Task: estimate the r2SCAN + spin-orbit coupling result for Fe12P5 (R32).
Answer: magnetocrystalline anisotropy constant -0.69 MJ/m³, E_MAE -0.074 meV per magnetic atom and spin contribution to the magnetization 1.49 T

Task: estimate the r2SCAN + spin-orbit coupling result for monoclinic Ni7Pt3 (C2/m).
Answer: magnetocrystalline anisotropy constant 3.24 MJ/m³, E_MAE 0.35 meV per magnetic atom, anisotropy field 12 T, magnetic hardness parameter κ 3.00, BH_max limit 90 kJ/m³ and spin contribution to the magnetization 0.67 T

Q: What does r2SCAN + spin-orbit coupling give for La2Fe9Al (Cmmm)?
A: The magnetocrystalline anisotropy constant is 1.12 MJ/m³, the E_MAE is 0.15 meV per magnetic atom, the anisotropy field is 2.2 T, the magnetic hardness parameter κ is 0.94, the BH_max limit is 320 kJ/m³ and the spin contribution to the magnetization is 1.27 T.

Q: What does r2SCAN + spin-orbit coupling give for monoclinic Ni5Pd2Pt2 (C2/m)?
A: The magnetocrystalline anisotropy constant is 1.49 MJ/m³, the magnetic hardness parameter κ is 2.39, the BH_max limit is 65 kJ/m³ and the spin contribution to the magnetization is 0.57 T.